Calculated properties

full matrix elements in PBEsol, on HSE06's bands gives Al3LiSb2Si [P3m1] (carriers: holes) a μ_p (full-matrix-element calculation) of 620 cm2/V·s.